Computed values

r2SCAN predicts that CrFe2Ni (space group I-4m2, tetragonal) has an absorption cross section per particle volume (C_abs/V) for a small sphere immersed in water, 400 to 700 nm of 9.2 μm²/μm³ and an absorption cross section per particle volume (C_abs/V) for a small sphere immersed in water, 700 to 1350 nm of 3.6 μm²/μm³.
r2SCAN gives Co3Sn2S2 (space group R-3m, rhombohedral) an absorption cross section per particle volume (C_abs/V) for a small sphere immersed in water, 400 to 700 nm of 10 μm²/μm³ and an absorption cross section per particle volume (C_abs/V) for a small sphere immersed in water, 700 to 1350 nm of 4.3 μm²/μm³.
r2SCAN predicts that YAg3 (space group Pmmn) has an absorption cross section per particle volume (C_abs/V) for a small sphere immersed in water, 400 to 700 nm of 29 μm²/μm³ and an absorption cross section per particle volume (C_abs/V) for a small sphere immersed in water, 700 to 1350 nm of 5.5 μm²/μm³.
r2SCAN predicts that LaAgAl4Ge2 (space group R-3m) has an absorption cross section per particle volume (C_abs/V) for a small sphere immersed in water, 400 to 700 nm of 11 μm²/μm³ and an absorption cross section per particle volume (C_abs/V) for a small sphere immersed in water, 700 to 1350 nm of 4.8 μm²/μm³.
r2SCAN predicts that VCuSi2 (space group P4/nmm, tetragonal) has an absorption cross section per particle volume (C_abs/V) for a small sphere immersed in water, 400 to 700 nm of 10 μm²/μm³ and an absorption cross section per particle volume (C_abs/V) for a small sphere immersed in water, 700 to 1350 nm of 2.8 μm²/μm³.
r2SCAN predicts that Fe5Co3 (space group I4/mmm, tetragonal) has an absorption cross section per particle volume (C_abs/V) for a small sphere immersed in water, 400 to 700 nm of 14 μm²/μm³ and an absorption cross section per particle volume (C_abs/V) for a small sphere immersed in water, 700 to 1350 nm of 5.4 μm²/μm³.
r2SCAN gives Ti3RhSi3 (space group Cmcm) an absorption cross section per particle volume (C_abs/V) for a small sphere immersed in water, 400 to 700 nm of 16 μm²/μm³ and an absorption cross section per particle volume (C_abs/V) for a small sphere immersed in water, 700 to 1350 nm of 5.2 μm²/μm³.
r2SCAN predicts that Ca2MgPd4Sn3 (space group P-4m2, tetragonal) has an absorption cross section per particle volume (C_abs/V) for a small sphere immersed in water, 400 to 700 nm of 34 μm²/μm³ and an absorption cross section per particle volume (C_abs/V) for a small sphere immersed in water, 700 to 1350 nm of 5.0 μm²/μm³.
r2SCAN predicts that La2RhIr (space group P21/m, monoclinic) has an absorption cross section per particle volume (C_abs/V) for a small sphere immersed in water, 400 to 700 nm of 12 μm²/μm³ and an absorption cross section per particle volume (C_abs/V) for a small sphere immersed in water, 700 to 1350 nm of 3.3 μm²/μm³.
r2SCAN gives La2Cu2Si (space group Cmmm) an absorption cross section per particle volume (C_abs/V) for a small sphere immersed in water, 400 to 700 nm of 17 μm²/μm³ and an absorption cross section per particle volume (C_abs/V) for a small sphere immersed in water, 700 to 1350 nm of 5.6 μm²/μm³.
r2SCAN predicts that MgTi4Ir5 (space group P4/mmm, tetragonal) has an absorption cross section per particle volume (C_abs/V) for a small sphere immersed in water, 400 to 700 nm of 10 μm²/μm³ and an absorption cross section per particle volume (C_abs/V) for a small sphere immersed in water, 700 to 1350 nm of 4.1 μm²/μm³.
r2SCAN gives SrYAg2 (space group P4/mmm, tetragonal) an absorption cross section per particle volume (C_abs/V) for a small sphere immersed in water, 400 to 700 nm of 33 μm²/μm³ and an absorption cross section per particle volume (C_abs/V) for a small sphere immersed in water, 700 to 1350 nm of 9.1 μm²/μm³.
r2SCAN predicts that YMgIn (space group P63/mmc) has an absorption cross section per particle volume (C_abs/V) for a small sphere immersed in water, 400 to 700 nm of 17 μm²/μm³ and an absorption cross section per particle volume (C_abs/V) for a small sphere immersed in water, 700 to 1350 nm of 6.6 μm²/μm³.
r2SCAN predicts that Mg8PdZn2 (space group C2/m, monoclinic) has an absorption cross section per particle volume (C_abs/V) for a small sphere immersed in water, 400 to 700 nm of 9.0 μm²/μm³ and an absorption cross section per particle volume (C_abs/V) for a small sphere immersed in water, 700 to 1350 nm of 2.7 μm²/μm³.
r2SCAN gives ordered Ba0.5Sr0.5ZnGe (space group P-3m1, trigonal) an absorption cross section per particle volume (C_abs/V) for a small sphere immersed in water, 400 to 700 nm of 15 μm²/μm³ and an absorption cross section per particle volume (C_abs/V) for a small sphere immersed in water, 700 to 1350 nm of 3.3 μm²/μm³.
r²SCAN+rVV10 gives InF (space group Pnma) an absorption cross section per particle volume (C_abs/V) for a small sphere immersed in water, 400 to 700 nm of 7.5 μm²/μm³ and an absorption cross section per particle volume (C_abs/V) for a small sphere immersed in water, 700 to 1350 nm of 1.5 μm²/μm³.
r2SCAN predicts that Pd12InBi3 (space group P4/mmm, tetragonal) has an absorption cross section per particle volume (C_abs/V) for a small sphere immersed in water, 400 to 700 nm of 13 μm²/μm³ and an absorption cross section per particle volume (C_abs/V) for a small sphere immersed in water, 700 to 1350 nm of 3.1 μm²/μm³.
r2SCAN predicts that TiMo3 (space group P21/m, monoclinic) has an absorption cross section per particle volume (C_abs/V) for a small sphere immersed in water, 400 to 700 nm of 10 μm²/μm³ and an absorption cross section per particle volume (C_abs/V) for a small sphere immersed in water, 700 to 1350 nm of 3.3 μm²/μm³.
r2SCAN gives Sr3Ta2O2N4 (space group I4/mmm) an absorption cross section per particle volume (C_abs/V) for a small sphere immersed in water, 400 to 700 nm of 4.8 μm²/μm³ and an absorption cross section per particle volume (C_abs/V) for a small sphere immersed in water, 700 to 1350 nm of 1.6 μm²/μm³.
r2SCAN gives Zr2NbB6 (space group P6/mmm, hexagonal) an absorption cross section per particle volume (C_abs/V) for a small sphere immersed in water, 400 to 700 nm of 16 μm²/μm³ and an absorption cross section per particle volume (C_abs/V) for a small sphere immersed in water, 700 to 1350 nm of 7.0 μm²/μm³.
r2SCAN predicts that Sc3Ni6Zn2 (space group Im-3m, cubic) has an absorption cross section per particle volume (C_abs/V) for a small sphere immersed in water, 400 to 700 nm of 15 μm²/μm³ and an absorption cross section per particle volume (C_abs/V) for a small sphere immersed in water, 700 to 1350 nm of 3.6 μm²/μm³.
r²SCAN+rVV10 gives MnSe2 (space group Cmce, orthorhombic) an absorption cross section per particle volume (C_abs/V) for a small sphere immersed in water, 400 to 700 nm of 16 μm²/μm³ and an absorption cross section per particle volume (C_abs/V) for a small sphere immersed in water, 700 to 1350 nm of 5.4 μm²/μm³.
r2SCAN gives Hf2ZrCu (space group P4/mmm, tetragonal) an absorption cross section per particle volume (C_abs/V) for a small sphere immersed in water, 400 to 700 nm of 16 μm²/μm³ and an absorption cross section per particle volume (C_abs/V) for a small sphere immersed in water, 700 to 1350 nm of 4.3 μm²/μm³.
r2SCAN gives NbNi9Al2 (space group P4/mmm, tetragonal) an absorption cross section per particle volume (C_abs/V) for a small sphere immersed in water, 400 to 700 nm of 12 μm²/μm³ and an absorption cross section per particle volume (C_abs/V) for a small sphere immersed in water, 700 to 1350 nm of 2.3 μm²/μm³.